DFT results

1. Rb2SiS3 (C2/m): diffusion Monte Carlo on cohesion (with LDA's fixed nodes, against r2SCAN+rVV10) cohesive energy correction ΔE_coh from diffusion quantum Monte Carlo -0.08 eV per atom
2. KPSr (#62): diffusion Monte Carlo on cohesion (with LDA's fixed nodes, against r2SCAN) cohesive energy correction ΔE_coh from diffusion quantum Monte Carlo -0.08 eV per atom
3. AsCaRb (#129): diffusion Monte Carlo on cohesion (with LDA's fixed nodes, against r2SCAN+rVV10) cohesive energy correction ΔE_coh from diffusion quantum Monte Carlo -0.23 eV per atom
4. S₆Sb₃Y (#11): diffusion Monte Carlo on cohesion (with LDA's fixed nodes, against r2SCAN+rVV10) cohesive energy correction ΔE_coh from diffusion quantum Monte Carlo -0.16 eV per atom
5. As₄MgSi₂Zn (#82): diffusion Monte Carlo on cohesion (with LDA's fixed nodes, against r2SCAN) cohesive energy correction ΔE_coh from diffusion quantum Monte Carlo -0.08 eV per atom
6. O₃RbSb (#148): diffusion Monte Carlo on cohesion (with LDA's fixed nodes, against r2SCAN) cohesive energy correction ΔE_coh from diffusion quantum Monte Carlo 0.10 eV per atom
7. Sr4As2O (I4/mmm): diffusion Monte Carlo on cohesion (with LDA's fixed nodes, against r2SCAN) cohesive energy correction ΔE_coh from diffusion quantum Monte Carlo -0.09 eV per atom
8. BaSe₃ (#113): diffusion Monte Carlo on cohesion (with LDA's fixed nodes, against r2SCAN) cohesive energy correction ΔE_coh from diffusion quantum Monte Carlo 0.02 eV per atom